[r²SCAN+rVV10] Cl5Hg7InS6 (space group P-1): unit cell volume = 954.2 Å³, number of formula units Z = 2
[GGA-PBEsol] AlAs2GaPt10 (space group I4/mmm): conventional cell volume = 433.3 Å³, number of atoms in the cell = 28
[r²SCAN] Co3NbTi2 (space group Imma): unit-cell volume (Z = 4) = 330.7 Å³
[GGA-PBEsol] BiF6K2Na (space group P4/mmm): unit cell volume = 187.1 Å³, number of formula units Z = 1
[r²SCAN] AsCa2N3 (space group Cmce): conventional cell volume (Z = 8) = 659.5 Å³
[r²SCAN+rVV10] I6Na2Pd (space group I4/mmm): volume of the unit cell = 647.0 Å³, number of atoms in the cell = 18
[DFT-LDA] FeCoNi2B4 (space group Pm): unit cell volume (8 atoms) = 60.30 Å³
[r²SCAN] Al5AsSb4 (space group R3m): cell volume V (hexagonal axes) = 843.6 Å³, number of formula units Z = 3, volume per atom = 28.12 Å³
[r²SCAN+rVV10] PbTe3 (space group I4/mcm): unit cell volume = 1099 Å³, number of atoms in the cell = 32, volume per atom = 34.34 Å³
[r²SCAN+rVV10] BiHInTl (space group P3m1): volume of the unit cell = 104.2 Å³, number of atoms in the cell = 4, volume per atom = 26.04 Å³
[DFT-LDA] SnTe2 (space group P63mc): volume of the conventional unit cell = 176.1 Å³, number of formula units Z = 2
[r²SCAN+D3(BJ)] AsGa3P2 (space group P3m1): unit-cell volume = 124.6 Å³, number of formula units Z = 1, volume per atom = 20.77 Å³